At the DFT (r2SCAN) level, monoclinic Hf2NbC2 (C2/c, No. 15) shows a unit cell volume of 287.6 Å³, a number of formula units Z of 4 and a volume per atom of 14.38 Å³. At the PET-MAD-S 1.6+D3(BJ) (machine-learned potential) level, monoclinic RhBr3 (rhodium(III) bromide) (C2/m, No. 12) shows a conventional cell volume of 416.7 Å³ and a number of formula units Z of 4. According to DFT-PBEsol, tetragonal Hf3SiO8 (I-42m, No. 121) has a unit cell volume (Z = 2) of 251.5 Å³ and a volume per atom of 10.48 Å³. According to DFT (r2SCAN), monoclinic ScGa5As (P2_1/c, No. 14) has a conventional cell volume (56 atoms) of 1102 Å³. At the SCAN level, Ga4AsN3 (P-43m) shows a unit cell volume of 110.5 Å³, a number of atoms in the cell of 8 and a volume per atom of 13.81 Å³. According to DFT-PBE, orthorhombic Ta5PtB4 (Pmmn, No. 59) has a volume of the conventional unit cell (20 atoms) of 250.0 Å³. According to r2SCAN+rVV10, orthorhombic PbNb6O16 (Amm2, No. 38) has a unit cell volume of 593.6 Å³, a number of formula units Z of 2 and a volume per atom of 12.90 Å³. At the DFT-PBEsol level, trigonal BaAlSiH (P3m1, No. 156) shows a volume of the conventional unit cell of 81.42 Å³ and a number of formula units Z of 1. At the r2SCAN+rVV10 level, triclinic MoSbS4 (P1, No. 1) shows a volume of the unit cell of 552.2 Å³, a number of formula units Z of 4 and a volume per atom of 23.01 Å³. According to DFT-PBEsol, tetragonal LiCo2P2 (I4/mmm, No. 139) has a unit-cell volume of 121.4 Å³ and a number of formula units Z of 2. At the rev-vdW-DF2 level, orthorhombic LaTe3 (lanthanum tritelluride) (Cmcm, No. 63) shows a unit cell volume of 513.8 Å³ and a number of formula units Z of 4. At the DFT (r2SCAN) level, Y2NiRu (Fm-3m) shows a volume of the conventional unit cell of 311.4 Å³ and a number of atoms in the cell of 16. At the DFT-PBEsol level, orthorhombic IrPb (Cmcm, No. 63) shows a unit cell volume (Z = 4) of 165.6 Å³ and a volume per atom of 20.71 Å³. At the DFT-PBEsol level, rhombohedral Ba2AgO2Cl (R-3m, No. 166) shows a cell volume (hexagonal axes, 18 atoms) of 452.5 Å³ and a volume per atom of 25.14 Å³. According to HISS, triclinic Sb2Te2SeS (P-1, No. 2) (remark: doubtful: this method may have relaxed the cell to another structure than the given one) has a conventional cell volume of 393.1 Å³ and a number of atoms in the cell of 12. According to r2SCAN+rVV10, monoclinic LuAsP4 (P2_1/m, No. 11) has a unit cell volume of 240.6 Å³ and a number of formula units Z of 2.